First-principles data

Q: What does r2SCAN give for the La₂Cu₂O₅ (111) surface (space group Pbam, no. 55) (terminated by O (out of LaCuO) over La, Cu, O, O, LaCu (out of LaCuO) and O)?
A: The sphere-integrated magnetic moment of the topmost copper atoms is 0.53 Bohr magnetons.

Task: estimate the r2SCAN+U result for the BiMnGeO₅ (110) surface (space group C2/c, no. 15) (terminated by O over GeO).
Answer: sphere-integrated magnetic moment of the topmost manganese atoms 3.31 Bohr magnetons

Task: estimate the r2SCAN+U result for the NiMnO₂F₂ (110) surface (space group P2/c, no. 13) (terminated by F over O).
Answer: sphere-integrated magnetic moment of the topmost nickel atoms 1.69 Bohr magnetons and sphere-integrated magnetic moment of the topmost manganese atoms 2.45 Bohr magnetons

Task: estimate the r2SCAN+U result for the SrFe₃O(PO₄)₃ (101̄) surface (space group P2₁/m, no. 11) (terminated by SrO over P).
Answer: sphere-integrated magnetic moment of the topmost iron atoms 3.66 Bohr magnetons

Task: estimate the r2SCAN+U result for the Mg₂NiTa₂O₈ (110) surface (space group C2/c, no. 15) (terminated by O over O).
Answer: sphere-integrated magnetic moment of the topmost nickel atoms 1.64 Bohr magnetons

Q: What does r2SCAN+U give for the VO₂ (010) surface (space group Pca2₁, no. 29) (terminated by O over V, O and O)?
A: The sphere-integrated magnetic moment of the topmost vanadium atoms is 0.73 Bohr magnetons.

Task: estimate the r2SCAN result for the (001) surface of LiUN2 (space group I41/amd) (ending in N over LiU).
Answer: sphere-integrated magnetic moment of the topmost uranium atoms 0.91 Bohr magnetons

Q: What does r2SCAN+rVV10 give for the MnRhBi₃ (010) surface (space group Cmmm, no. 65) (terminated by Bi over 2 Bi)?
A: The sphere-integrated magnetic moment of the topmost manganese atoms is 4.08 Bohr magnetons.

Task: estimate the r2SCAN result for the Nd₃NiGaS₇ (101̄0) surface (space group P6₃, no. 173) (terminated by half a layer of Ni over 2 S) (remark: 4f moments left out).
Answer: sphere-integrated magnetic moment of the topmost nickel atoms 1.26 Bohr magnetons

Task: estimate the r2SCAN result for the (110) face of tetragonal V₂O(PO₄) (terminated by half a layer of V₂O₄ over OP, V₂O₄ and OP).
Answer: sphere-integrated magnetic moment of the topmost vanadium atoms 1.80 Bohr magnetons

Task: estimate the r2SCAN result for the (101) surface of PrCoGa (space group Pnma) (ending in Pr over Ga) (remark: 4f moments left out).
Answer: sphere-integrated magnetic moment of the topmost cobalt atoms 1.55 Bohr magnetons